Simulation summary

[r2SCAN meta-GGA] AlAg2Ba6 (#71): volume of the conventional unit cell = 1577 Å³, number of atoms in the cell = 36